Computed values

Na2Th2Ir5Si5 in P4/mmm, No. 123 was studied in r2SCAN+rVV10, where its magnetic moment per formula unit equals 0.00 μB. Within DFT-r2SCAN, ThFe2C2 in I4/mmm, No. 139 (remark: the magnetic order is undecided) is found to have a magnetic moment per formula unit of 0.00 μB. Within DFT-PBE, NaMgBO3 in C2/c is found to have a magnetic moment per formula unit of 0.00 μB. Within DFT-r2SCAN, CaInF3 in R-3c, No. 167 is found to have a magnetic moment per formula unit of 0.00 μB. Within DFT-HSE06, PbMg2SnO6 in R3, No. 146 is found to have a magnetic moment per formula unit of 0.00 μB. TlCo2Se2 in I4/mmm, No. 139 was studied in DFT-PBEsol (remark: the magnetic order is undecided), where its magnetic moment per formula unit equals 0.00 μB. NiGeO3 in Pmma, No. 51 was studied in r2SCAN+U, where its magnetic moment per formula unit equals 0.00 μB. NiNb2O6 in C2/m was studied in LC-ωPBE (remark: other calculations of this phase find no net moment), where its magnetic moment per formula unit equals 2.00 μB. Within DFT-HSE06, MnGa7Mo8O32 in Fmm2 (remark: the magnetic order is undecided) is found to have a magnetic moment per formula unit of 12.0 μB. Within r2SCANh, LiMoS2 in P-1, No. 2 is found to have a magnetic moment per formula unit of 0.00 μB. Within r2SCAN+rVV10, HgPt3S4 in P21/c, No. 14 is found to have a magnetic moment per formula unit of 0.00 μB. MnBr3 in R-3c was studied in DFT-r2SCAN, where its magnetic moment per formula unit equals 4.0 μB. Ti2MnOs in Fm-3m, No. 225 was studied in DFT-PBE, where its magnetic moment per formula unit equals 0.48 μB. Within DFT-r2SCAN, Li2PrGe2 in I4/mmm (remark: 4f moments left out) is found to have a magnetic moment per formula unit of 0.00 μB. La2SiO4(SO4) in I-4 was studied in r2SCAN+rVV10, where its magnetic moment per formula unit equals 0.00 μB. Sc4CoIr in F-43m, No. 216 was studied in DFT-r2SCAN (remark: the magnetic order is undecided), where its magnetic moment per formula unit equals 0.42 μB.